formula & symmetry & theory & calculated bandgap [eV] \\
\hline
CuCl$_{3}$ & C2/m, #12 & rVV10 & 0.3 \\